Calculated properties

| formula | space group | lab value | functional | remark | result |
|---|---|---|---|---|---|
| K2TbIO6 | No. 225 | - | r2SCAN | 4f levels left out | energy above hull (E_hull) 0.0 meV/atom; density 5.44 g/cm3; ΔE_f with SOC -1.881 eV atom⁻¹ |
| C22H42Si2 | No. 2 | - | r2SCAN+rVV10 | - | energy above hull (E_hull) 116 meV/atom; cohesion energy 4.31 eV atom⁻¹; density 1.09 g/cm3 |
| CsHgPuS3 | No. 63 | - | r2SCAN+rVV10 | - | energy above hull (E_hull) 0.0 meV/atom; cohesion energy 3.82 eV atom⁻¹; density 6.45 g/cm3; ΔE_f with SOC -1.400 eV atom⁻¹ |
| RbCu2SbBr6 | R-3 | - | r2SCAN+rVV10 | - | energy above hull (E_hull) 89 meV/atom; cohesion energy 2.82 eV atom⁻¹; density 3.96 g/cm3; ΔE_f with SOC -0.737 eV atom⁻¹ |
| Gd3TaO7 | No. 62 | - | r2SCAN | - | energy above hull (E_hull) 6 meV/atom; cohesion energy 7.25 eV atom⁻¹; density 8.42 g/cm3; ΔE_f with SOC -3.624 eV atom⁻¹ |
| palladium sulfate | No. 84 | - | r2SCAN | - | energy above hull (E_hull) 0.0 meV/atom; cohesion energy 4.14 eV atom⁻¹; density 4.09 g/cm3 |
| LiSn(NH2)3 | No. 14 | - | r2SCAN+rVV10 | - | energy above hull (E_hull) 0.0 meV/atom; cohesion energy 3.44 eV atom⁻¹; density 2.49 g/cm3; ΔE_f with SOC -0.392 eV atom⁻¹ |
| K4NdEr3Se8 | No. 166 | - | r2SCAN+rVV10 | - | energy above hull (E_hull) 5 meV/atom; density 5.22 g/cm3 |
| Pb2Cu(BO3)2 | No. 14 | density = 7.172 g/cm³ (X-ray density) | r2SCAN+U | - | energy above hull (E_hull) 0.0 meV/atom; density 7.08 g/cm3; ΔE_f with SOC -1.839 eV atom⁻¹ |
| Ba4Sn3VO12 | No. 139 | - | r2SCAN+U | - | energy above hull (E_hull) 49 meV/atom; density 6.97 g/cm3; ΔE_f with SOC -2.616 eV atom⁻¹ |
| Na2Cu(SO4)2·6H2O | No. 14 | - | r2SCAN | - | energy above hull (E_hull) 5 meV/atom; cohesion energy 3.87 eV atom⁻¹; density 2.28 g/cm3 |
| TlAg2AuBr8 | No. 2 | - | r2SCAN+rVV10 | - | energy above hull (E_hull) 28 meV/atom; cohesion energy 2.41 eV atom⁻¹; density 5.89 g/cm3; ΔE_f with SOC -0.378 eV atom⁻¹ |